First-principles data

According to r2SCAN, Ca2AlF7 in Pnma has an electron Frohlich coupling of 4.15, an electron polaron binding of 249 meV, an electron polaron mass of 1.6 m_e and a mean longitudinal polar phonon of 56 meV.
According to r²SCAN+rVV10, orthorhombic ZnAg2SeBr2 in Cmc21, No. 36 has an electrons per atom (filled shells, Br 4p) of 5.6 and a band centre from the valence band top (filled shells, Br 4p) of -3.25 eV.
According to r2SCAN, AlSbO4 in I41md has a volume of 10.2 Å³/atom.
According to r2SCAN, orthorhombic barium silver indium germanide (BaAgIn2Ge) in Imm2, No. 44 has a permittivity at 633 nm (ε1) of 4.7 and a permittivity at 633 nm (ε2) of 23.
According to r²SCAN + spin-orbit coupling, Ti2VPt in P4/mmm has an orbital moments (spins along c, Ti) of 0.004 μB, an orbital moments (spins along c, V) of -0.008 μB, an orbital moments (spins along [1 −1 0], Ti) of 0.002 μB and an orbital moments (spins along [1 −1 0], V) of -0.014 μB.
According to r2SCAN, hexagonal scandium manganese phosphide (ScMnP) in P-62m, No. 189 has a colour CIELAB (L*) of 75, a colour CIELAB (a*) of -1, a colour CIELAB (b*) of 14 and a colour CIELAB (C*) of 14.
According to r²SCAN+rVV10, Pm-3m MgPd(100) on P63mc CdS(11-20) (remark: this method failed a lab check: work of separation) has a work of separation of 1.42 J/m².
At the r2SCAN level, monoclinic MgAu3In intermetallic in Cm, No. 8 shows an elastic constant (C46) of -9.1 GPa.
At the r2SCAN level, TlSb(AsO4)2 in P-3 shows a volume of 15.7 Å³/atom.
According to r²SCAN+U shifted to the HSE06 gap, Bi2CoTiO6 in P21/c has a refractive index at 589 nm (perpendicular to the ab plane) of 2.66, a refractive index at 589 nm (along b) of 2.66 and a refractive index at 589 nm (along a) of 2.70.
According to r2SCAN, cubic CrGa4 intermetallic in Im-3m, No. 229 has a volume of 17.6 Å³/atom.
According to Stillinger-Weber (force field), trigonal Zn2STe in P3m1, No. 156 (+1.5% uniaxial strain along [0001]) has an energy relative to the unstrained cell of 1.625 meV/atom and a uniaxial stress, positive in tension of 1.434 GPa.
At the PBEsol on HSE06 bands + spin-orbit coupling level, orthorhombic magnesium zinc oxide (MgZnO2) in Pmn21, No. 31 (+1.6% biaxial strain in the (001) plane) shows an electron mobility at 300 K (mean over directions) of 233.6 cm²/(V s), an electron mobility at 300 K (in the strained plane, on average) of 247.3 cm²/(V s) and an electron mobility at 300 K (normal to the strained plane) of 206.3 cm²/(V s).
According to r2SCAN, a neutral N vacancy in InGa7N8 in Cm (site 4b at 0.02 0.26 0.18, N-rich) has a unrelaxed formation energy of 2.92 eV.
According to HSE06, Na on Ta's site in amorphous Ta2O5 (remark: this method failed its lab check; a learned potential made the glass) has a standard deviation over sites of the transition level above valence band (-2/-3) of 0.31 eV, a standard deviation over sites of the transition level above valence band (-3/-4) of 0.26 eV and a standard deviation over sites of the transition level above valence band (-2/-4) of 0.23 eV.
According to r2SCAN, cubic Y4MnGa12 intermetallic in Im-3m, No. 229 has an elastic constant (C11) of 155 GPa, an elastic constant (C12) of 43.7 GPa and an elastic constant (C44) of 53.0 GPa.
According to r²SCAN+U, CrLiSi2O6 pyroxene(110) in P21/c, No. 14 (top layer 2 O, then 2 Cr, from the bulk band edges) has a surface electron affinity of 3.37 eV.
According to r2SCAN, orthorhombic HfZnGaAl intermetallic in Pmmm, No. 47 has a phonon energy below which half of the resistivity at 77 K lies of 15 meV.
At the r2SCAN level, tetragonal Ti2CuPd5 intermetallic in I4/mmm, No. 139 (remark: without LO-TO splitting) shows a highest zone-center phonon of 247 cm-1.
At the r2SCAN level, Fe2CoB2 in P4/mbm shows a largest atomic moment of 2.35 μB, a magnetisation of 1.68 T, a size of the spin polarisation at Fermi level of 45 % and a lead of parallel spins over the best other order of 116 meV per magnetic atom.
At the r2SCAN level, hexagonal Sc6RuIn2 intermetallic in P-62m, No. 189 shows a states at the Fermi level per eV per atom of its element (Sc 3d) of 1.10, a states at the Fermi level per eV per atom of its element (Ru 4d) of 0.52, a states at the Fermi level per eV per atom of its element (In 5s) of 0.026 and a states at the Fermi level per eV per atom of its element (In 5p) of 0.47.
At the r2SCAN level, monoclinic La2IrAgIn intermetallic in P21/m, No. 11 shows a states at the Fermi level of 0.66 per eV per atom.
At the r2SCAN level, trigonal zinc oxide (ZnO) in P3m1, No. 156 (remark: signs depend on the cell's orientation) shows a piezoelectric strain coefficient (d15) of 11.5 pC/N, a piezoelectric strain coefficient (d22) of 3.1 pC/N, a piezoelectric strain coefficient (d31) of 4.4 pC/N and a piezoelectric strain coefficient (d33) of -8.8 pC/N.
According to r2SCAN, monoclinic Co2Ca2Si2C in C2/m, No. 12 has a formation energy of -0.41 eV/atom.